Compound & Space group & Case & Method & Remark & Result \\
\hline
cubic In$_4$PdPt$_3$ & Im$\bar{3}$m, No. 229 & uniaxial strain ε = +1.5% along [110] & PBEsol & - & electronic DOS in a window of about ±0.2 eV centered on the Fermi energy 0.352 states/eV per atom; strain energy per atom 0.432 meV atom⁻¹; stress along the uniaxial loading direction (positive for tension) 0.785 GPa \\
tetragonal Ge$_2$Ni$_2$Yb & I4/mmm, No. 139 & +3% [001] uniaxial strain, lateral dimensions fixed & r2SCAN+rVV10 & - & electronic DOS in a window of about ±0.2 eV centered on the Fermi energy 0.612 states/eV per atom; strain energy per atom 7.280 meV atom⁻¹; stress along the uniaxial loading direction (positive for tension) 4.757 GPa \\
cubic Al$_2$CY$_6$ & Fm$\bar{3}$m, No. 225 & at the lattice parameters of Y$_6$Al$_2$O & PBEsol & doubtful: the average over energy may be far from the value at the Fermi level itself, and can even change the other way & electronic DOS in a window of about ±0.2 eV centered on the Fermi energy 0.647 states/eV per atom \\
Fe7Sn & I4/mmm & - & PBEsol & - & electronic DOS in a window of about ±0.2 eV centered on the Fermi energy 0.862 states/eV per atom; spin polarization P close to the Fermi level -9.25 %; largest atomic spin magnetic moment 2.442 μ_B; magnetocrystalline anisotropy energy (positive for an easy axis) 0.051 meV atom⁻¹; MAE per unit volume (positive for easy-axis anisotropy) 0.673 MJ/m³; atomic orbital magnetic moment (most magnetic element) 0.057 μ_B \\